crystal; symmetry; case; functional; remark; result; experiment
SrIrO4 (010); Pbcm; 2 O termination above O and, on the other side, Sr termination above 2 O; DFT-r2SCAN; -; "mean surface energy 0.96 J/m²; mean tensile surface stress averaged over directions 0.0 N/m"; -
In2B3P3As2; R3m; -; DFT-PBEsol; without LO-TO splitting; top optical phonon 800 cm-1; -
Ag2InGaS4; I-4; holes; r2SCAN with spin–orbit coupling; The undoped crystal's own electrons and holes change the coefficient by 10 μV/K or more up to 10¹⁸ per cm³ at 900 K, and the second set's often at heavier doping and lower temperature too. Those values hang on the gap, and on giving electrons and holes the same relaxation time. r2SCAN usually makes a gap too narrow. HSE06 gives these bands a gap of 1.83 eV; "Seebeck coefficient at 600 K (doping 1e+18 per cm³) 702 μV/K; Seebeck coefficient at 600 K (doping 1e+19 per cm³) 504 μV/K; Seebeck coefficient at 600 K (doping 1e+20 per cm³) 312 μV/K; Seebeck coefficient at 600 K (doping 1e+21 per cm³) 146 μV/K"; -
La2Ni5C3; P4/mbm; -; DFT-r2SCAN; metallic, and in good metals electrons carry most of the heat; "bulk over shear modulus 2.83; longitudinal sound speed 5.50 km/s; transverse sound speed 2.70 km/s; mean sound speed 3.03 km/s; Debye temperature 376 K; minimum lattice thermal conductivity 1.1 W/(m K)"; -
CsTlMnCl4; P21/m; -; r2SCAN+U+rVV10; -; "energy above hull 54 meV/atom; density 4.14 g/cm³; formation energy with spin-orbit coupling -1.666 eV/atom"; -
Gd2HfO5; C2/c; at a temperature of 600 K; DFT-r2SCAN; -; "cubic forces at classical thermal displacements percent of harmonic 21; four phonon percent of heat carrying phonons scattering 21; tunnelling percent of conductivity 49"; -
Lu3ScO6; R-3; chromium-on-scandium substitution, 3a position (0, 0, 0), optimal growth conditions for forming this defect; r2SCAN with HSE06 band edges; Its formation energy is below zero at every Fermi level, so either the crystal takes up this defect in bulk, or a competing phase that would limit it isn't listed; "formation energy with Fermi level at valence band top (charge +3) -3.29 eV; formation energy with Fermi level at valence band top (charge +2) -3.07 eV; formation energy with Fermi level at valence band top (charge +1) -2.16 eV; formation energy with Fermi level at valence band top (charge 0) -0.22 eV; formation energy with Fermi level at valence band top (charge -1) 5.40 eV"; -
orthorhombic CaZrO3; Pnma; -; PBE+D3; -; bulk modulus 156 GPa; bulk modulus = 154 GPa (GdFeO3-type perovskite, isothermal, from high-pressure compression)
Y4Mg3; I4/mmm; -; DFT-r2SCAN; -; "magnetisation 0.15 T; spin polarisation at Fermi level -41 %"; -
MnGeSe3; P21/m; -; r2SCAN+rVV10; -; "exfoliation energy 20.2 meV/Å²; exfoliation energy 48 meV/atom; exfoliation energy from a better stacking 21.7 meV/Å²; layer states at Fermi level 0.39 per eV per atom; layer work function 5.41 eV"; -
Mo2Ga4Al3; C2/m; -; DFT-r2SCAN; -; "elastic constant (C11) 254 GPa; elastic constant (C12) 79.4 GPa; elastic constant (C13) 87.3 GPa; elastic constant (C22) 218 GPa; elastic constant (C23) 132 GPa; elastic constant (C33) 212 GPa"; -
Ba2LaIn2Sb4; C2/m; -; r2SCAN+rVV10; -; "states at the Fermi level per eV per atom of its element (Ba 5d) 0.38; states at the Fermi level per eV per atom of its element (La 5d) 0.67; states at the Fermi level per eV per atom of its element (La 4f) 0.062; states at the Fermi level per eV per atom of its element (In 5s) 0.32; states at the Fermi level per eV per atom of its element (In 5p) 0.15; states at the Fermi level per eV per atom of its element (Sb 5s) 0.016"; -
TaB (010) grown on SiC (110) [F-43m]; -; -; r2SCAN+rVV10; this method failed a lab check: work of separation; work of separation 5.15 J/m²; -
Mg2Zr2Zn; I4/mmm; -; DFT-r2SCAN; metallic, and in good metals electrons carry most of the heat; "electronic thermal conductivity by Wiedemann Franz at 300 K 16 W/(m K); bulk over shear modulus 1.81; longitudinal sound speed 4.91 km/s; transverse sound speed 2.77 km/s; mean sound speed 3.08 km/s; Debye temperature 335 K; minimum lattice thermal conductivity 0.77 W/(m K)"; -
SrAgO2; P4/mmm; gold-on-silver substitution, 1/8 substitution; rev-vdW-DF2; -; density of states within about 0.4 eV of the Fermi level 0.153 states/eV per atom; -
Na2H6PtO6; P-3; 2D sheet, N = 2 layers; DFT (LDA); -; surface ionization energy 4.9 eV; -
MnAu2Zn3; Cmmm; -; DFT-r2SCAN; -; net moment 0.0 μB/atom; -
Ni2SnSb; Pmmn; arsenic-on-antimony substitution, 1/8 substitution; DFT-HSE06; -; density of states within about 0.4 eV of the Fermi level 0.342 states/eV per atom; -
Mg8GaSn2; C2/m; -; DFT-r2SCAN; -; "unscreened plasma energy of free electrons 5.67 eV; least unscreened plasma energy over polarisations 5.31 eV; lowest plasmon 12.24 eV; plasmonic quality −ε1/ε2 at 633 nm 0.44; sunlight absorbed by an opaque piece 28 %; daylight through a 10 nm film 13 %"; -
Td-WTe2–ML phosphorene interface; -; -; r2SCAN+rVV10; -; "unrelaxed work of separation 0.297 J/m²; spacing 3.419 Å; work function of the contact 4.683 eV; change of vacuum level on adding the sheet 0.144 eV"; -
Ba2(BO3)Br; P-3m1; oxygen vacancy; r2SCAN with HSE06 band edges; further charges may be stable; "zero phonon line (hole capture at charge +1) 2.62 eV; relaxation energy (hole capture at charge +1) 1.90 eV"; -
Rb2NaInCl6; Fm-3m; -; DFT-HSE06; -; "calculated smallest direct gap 4.613 eV; median energy of the optical transitions 11.08 eV"; -
MgGaF5 (001); P-1; -; DFT-r2SCAN; may be polar; surface energy 1.0 J/m2; -
ZnGeAsP; I212121; -; DFT-r2SCAN; -; "electronic permittivity 11.8; ionic permittivity 1.63; refractive index 3.43; birefringence 0.052; reflectance below the gap 0.301; electronic polarisability 15.8 Å³ per formula unit"; -